First-principles data

Q: What does r2SCAN+rVV10 give for CaAg6Cd6 (Immm)?
A: The net magnetic moment is 0.00 μB/formula unit.

Task: estimate the HSE06+D3 result for monoclinic intermetallic Ru5Os3PdPt (Pm).
Answer: total magnetic moment 0.58 μB per formula unit